A (1 0 1)-oriented surface of orthorhombic PbCrO(BO$_3$) in Pnma (O-terminated, with B, Pb, 2 O, Pb and O beneath) was studied in r²SCAN+U, where its filled surface states above valence top equals 0.57 eV, its empty surface states below conduction bottom equals 0.95 eV and its tensile surface stress averaged over directions equals 0.6 N/m. The (001) surface of BaPd2O3 in I41/amd (ending in half a plane of Pd over BaO3) was studied in r2SCAN, where its filled surface states above valence top equals 0.15 eV, its empty surface states below conduction bottom equals 0.83 eV and its tensile surface stress averaged over directions equals 0.3 N/m. Within r2SCAN, the (001) surface of Ca2B2O5 in P212121 (ending in O over Ca) is found to have a filled surface states above valence top of 0.36 eV, an empty surface states below conduction bottom of 0.21 eV and a tensile surface stress averaged over directions of 0.9 N/m. rhombohedral K$_2$Sn(NH$_2$)$_6$(0001) surface in R-3 (K-terminated, with 3 H beneath) was studied in r2SCAN, where its filled surface states above valence top equals 0.17 eV and its tensile surface stress averaged over directions equals -0.3 N/m. Within r2SCAN, trigonal Ca$_3$SeS$_2$(10-10) surface in P-3m1 (terminated by a half-occupied layer of CaSe, with CaS beneath) is found to have a filled surface states above valence top of 0.16 eV and a tensile surface stress averaged over directions of -0.5 N/m. olivine-type Mg$_2$SiS$_4$(1 0 0) surface (Mg-terminated, with 2 S beneath) was studied in r2SCAN, where its filled surface states above valence top equals 0.42 eV and its tensile surface stress averaged over directions equals -1.4 N/m. hexagonal La$_3$AgSiS$_7$(10-10) surface in P6$_3$ (terminated by a half-occupied layer of Ag, with S beneath) was studied in r2SCAN, where its filled surface states above valence top equals 0.11 eV and its tensile surface stress averaged over directions equals 1.1 N/m. orthorhombic Y$_4$GeO$_8$(0 1 0) surface in Pnma (terminated by a half-occupied layer of O, with a half-occupied layer of Y, a half-occupied layer of Y, a half-occupied layer of O and O beneath) was studied in r2SCAN, where its filled surface states above valence top equals 0.55 eV, its empty surface states below conduction bottom equals 0.57 eV and its tensile surface stress averaged over directions equals 0.9 N/m. Within r²SCAN+U, monoclinic CeNbO$_4$(1 1 -1) surface in C2/c (O-terminated, with Nb beneath) is found to have a filled surface states above valence top of 0.37 eV and a tensile surface stress averaged over directions of -1.0 N/m. Within r²SCAN+U, a (0 0 1)-oriented surface of goethite (FeO(OH)) (H-terminated, with a half-occupied layer of O, a half-occupied layer of O and Fe beneath) is found to have a filled surface states above valence top of 1.53 eV, an empty surface states below conduction bottom of 0.16 eV and a tensile surface stress averaged over directions of 0.0 N/m. monoclinic Y$_2$GeO$_5$(2 0 -1) surface in C2/c (O-terminated, with O beneath) was studied in r2SCAN, where its filled surface states above valence top equals 0.25 eV, its empty surface states below conduction bottom equals 0.19 eV and its tensile surface stress averaged over directions equals 1.6 N/m. tetragonal SrAgSF(1 0 1) surface in P4/nmm (Sr-terminated, with AgF beneath) was studied in r2SCAN, where its filled surface states above valence top equals 0.36 eV and its tensile surface stress averaged over directions equals -0.2 N/m. Within r2SCAN, 6H-perovskite Ba$_3$LaRu$_2$O$_9$(10-10) surface (terminated by a half-occupied layer of Ba$_2$La$_2$, with O beneath) is found to have a filled surface states above valence top of 0.27 eV and a tensile surface stress averaged over directions of 1.6 N/m. Within r2SCAN, orthorhombic BaZrF$_6$(1 1 0) surface in Cmme (terminated by 2 F, with F beneath) is found to have a filled surface states above valence top of 0.30 eV and a tensile surface stress averaged over directions of 1.4 N/m. Within r²SCAN+rVV10, rhombohedral CuSbS$_3$(11-20) surface in R-3 (S-terminated, with 2 S and Cu$_2$Sb$_2$ beneath) is found to have a filled surface states above valence top of 0.39 eV and a tensile surface stress averaged over directions of 0.0 N/m. Within r²SCAN+rVV10, orthorhombic Ba$_2$InAlSe$_5$(0 1 0) surface in Cmc2$_1$ (In-terminated, with Se beneath) is found to have a filled surface states above valence top of 0.55 eV and a tensile surface stress averaged over directions of 0.0 N/m. monoclinic Bi$_3$SbTe$_6$(1 0 -2) surface in P2$_1$/m (Te-terminated, with Te and SbTe$_2$ beneath) was studied in r²SCAN+rVV10, where its filled surface states above valence top equals 0.10 eV and its tensile surface stress averaged over directions equals 0.1 N/m. Within r2SCAN, monoclinic AgAl(SO$_4$)$_2$(1 1 0) surface in C2/m (terminated by a half-occupied layer of O, with S, a half-occupied layer of O and 2 O beneath) is found to have a filled surface states above valence top of 0.36 eV and a tensile surface stress averaged over directions of 0.6 N/m. cubic MgHfF$_6$(1 0 0) surface in Fm-3m (terminated by a half-occupied layer of F, with MgHfF$_4$ beneath) was studied in r2SCAN, where its filled surface states above valence top equals 0.41 eV and its tensile surface stress averaged over directions equals 0.9 N/m. Within r²SCAN+rVV10, the (100) surface of C4H4BrCsN2O3 in P21/c (ending in Br over CsO) is found to have a filled surface states above valence top of 0.13 eV and a tensile surface stress averaged over directions of 0.1 N/m. Within r2SCAN, the (101) face of monoclinic Na2CO3 (NaCO2 termination above O) is found to have a filled surface states above valence top of 0.54 eV, an empty surface states below conduction bottom of 1.06 eV and a tensile surface stress averaged over directions of 0.5 N/m. Within r2SCAN, the (10-10) surface of Li2NbF6 in P-31m (ending in LiF2 over NbF2) is found to have a filled surface states above valence top of 0.13 eV and a tensile surface stress averaged over directions of -0.4 N/m. orthorhombic In$_3$AsSe$_2$S(0 1 0) surface in Pmn2$_1$ (In-terminated, with Se beneath) was studied in r²SCAN+rVV10, where its filled surface states above valence top equals 0.16 eV and its tensile surface stress averaged over directions equals 0.4 N/m. α-MnMoO4-type CrVO$_4$(0 1 0) surface (terminated by 2 O (out of 6 O), with Cr, a half-occupied layer of V, 4 O (out of 6 O) and Cr$_2$V$_2$O$_4$ beneath) was studied in r²SCAN+U, where its filled surface states above valence top equals 0.46 eV, its empty surface states below conduction bottom equals 0.22 eV and its tensile surface stress averaged over directions equals 1.1 N/m. Within r²SCAN+U, rocksalt NiO(2 1 0) surface (NiO-terminated, with NiO beneath) is found to have a filled surface states above valence top of 0.19 eV, an empty surface states below conduction bottom of 0.76 eV and a tensile surface stress averaged over directions of 2.0 N/m. The (10-10) surface of corundum-type Mg4Ta2O9 in P-3c1 (ending in Mg2O2 over O) was studied in r2SCAN, where its filled surface states above valence top equals 0.23 eV and its tensile surface stress averaged over directions equals -0.7 N/m.